Calculated properties

When HfMgAl2 in P4/mmm (on the lattice of HfZnAl2) is calculated with HSE, the computed E_g is 0.00 eV. When GaVTa in Imma (+0.5% biaxial strain in the (100) plane) is calculated with HSE12s, the computed E_g is 0.00 eV. When Gd2CoAl4Ge2 in I4/mmm is calculated with N12, the computed E_g is 0.00 eV. We ran r2SCAN+rVV10 on Cs2HfBrCl5 in I4mm and found that its computed E_g is 4.12 eV. When the (0001) surface of Ni3Ge2 in R-3m (6.1 Å film) is calculated with GGA-PBEsol, the computed E_g is 0.00 eV. We ran HSE on Nb8Mn in Fmmm (at 4 GPa) and found that its computed E_g is 0.00 eV. We ran r²SCAN on PaLiNS in R-3m and found that its computed E_g is 0.51 eV. We ran r²SCAN on D03 Fe₃Ge and found that its computed E_g is 0.00 eV. We ran GGA-PBEsol on Pb₂MgS₂Se in P3m1 and found that its computed E_g is 0.36 eV. When Au₂Ge in Fm-3m (on the lattice of Au2Si) is calculated with BLYP, the computed E_g is 0.00 eV. When PaFe₂F₁₁ in Ibam is calculated with r2SCAN+U, the computed E_g is 3.52 eV. When ErHo₂Li₃Se₆ in C2/m is calculated with HSE (remark: 4f levels left out), the computed E_g is 2.40 eV. We ran mTASK on a (10-10) slab of AlIn₅As₆ in P31m (19.1 Å film) and found that its computed E_g is 1.60 eV. We ran HSE on Rb2PtTe2 in Immm and found that its computed E_g is 1.70 eV. When Mn₂O₃F in C2 is calculated with HSE, the computed E_g is 0.52 eV. When GaSc₂KO₅ in P6₃/mmc is calculated with HSE, the computed E_g is 5.10 eV. When SnCaBa in Pnma is calculated with r²SCAN, the computed E_g is 0.51 eV. When BeZnTe2 in Pmc21 is calculated with GW (G0W0@PBE), the computed E_g is 2.49 eV. When MgPbCaTe₃ in P3m1 is calculated with r²SCAN, the computed E_g is 1.48 eV. When a (11-20) slab of HfMgAs₂ in R-3m (11.4 Å film) is calculated with HISS+SOC, the computed E_g is 0.49 eV. When MnAgNaCl₆ in C2 is calculated with HSE, the computed E_g is 1.55 eV. We ran PBEsol+DMFT on Ga₂Al₃CoNb₃ in P-62m (on the lattice of Nb3CoAl3Si2) and found that its computed E_g is 0.00 eV. We ran BLYP on SnTl₂SeTe in P2₁/m and found that its computed E_g is 0.64 eV. We ran HSE on NpCeSr₂As₄ in P2/m (remark: HSE06's gap comes out well under the semilocal one, so its electrons may have settled in another state) and found that its computed E_g is 0.00 eV. When CoRhPt in C2/m is calculated with HSE, the computed E_g is 0.00 eV. Measurements on unstrained IrTi (phase not stated) find a band gap of 0 eV (a metal, no gap). When tetragonal IrTi (+3.6% shear strain between [001] and [100]) is calculated with HSE12s+SOC, the computed E_g is 0.00 eV. When Fe₄O₅ in Cmcm is calculated with PBE+U, the computed E_g is 1.12 eV. We ran optPBE-vdW on CuLaSe₂ in R-3m and found that its computed E_g is 1.97 eV. When vanadium tribromide (VBr₃) in C2/c is calculated with HSE, the computed E_g is 2.58 eV. We ran HSE on IrCsCl₆ in R-3m and found that its computed E_g is 0.49 eV. When HfEr₂S₅ in Pnma is calculated with r²SCAN (remark: 4f levels left out), the computed E_g is 1.59 eV. When NbCr₃S₈ in R-3m is calculated with HSE, the computed E_g is 0.00 eV.